DFT results

BaIn2Sb [#99] by r2SCAN+rVV10 → daylight through a 10 nm film 21 %, width of hyperbolic range 0.33 eV, mean interband ε2 from 800 to 2500 nm 9.1
Na2TeCl5 [Cmcm] by r2SCAN+rVV10 → daylight through a 10 nm film 98 %, width of hyperbolic range 2.43 eV, mean interband ε2 from 800 to 2500 nm 0.03
LiCa4Ag3 [#25] by r2SCAN → daylight through a 10 nm film 53 %, width of hyperbolic range 0.00 eV, mean interband ε2 from 800 to 2500 nm 31
Ag2SeS [#8] by r2SCAN → daylight through a 10 nm film 45 %, width of hyperbolic range 0.23 eV, mean interband ε2 from 800 to 2500 nm 33
barium silicide [#191] by r2SCAN → daylight through a 10 nm film 63 %, width of hyperbolic range 0.09 eV, mean interband ε2 from 800 to 2500 nm 24
AgSnSeS [P4mm] by r2SCAN+rVV10 → daylight through a 10 nm film 72 %, width of hyperbolic range 1.49 eV, mean interband ε2 from 800 to 2500 nm 5.1
AgPoF6 [#225] by r2SCAN → daylight through a 10 nm film 98 %, mean interband ε2 from 800 to 2500 nm 5.2
K3Hg2 [#71] by r2SCAN → daylight through a 10 nm film 82 %, width of hyperbolic range 0.00 eV, mean interband ε2 from 800 to 2500 nm 17
Ca2Au2Ga [#12] by r2SCAN → daylight through a 10 nm film 36 %, width of hyperbolic range 0.00 eV, mean interband ε2 from 800 to 2500 nm 40
titanium(IV) selenide [#186] by r2SCAN+rVV10 → daylight through a 10 nm film 56 %, width of hyperbolic range 0.00 eV, mean interband ε2 from 800 to 2500 nm 14
RbSrSnSe3 [#63] by r2SCAN+rVV10 → daylight through a 10 nm film 89 %, width of hyperbolic range 1.44 eV, mean interband ε2 from 800 to 2500 nm 0.00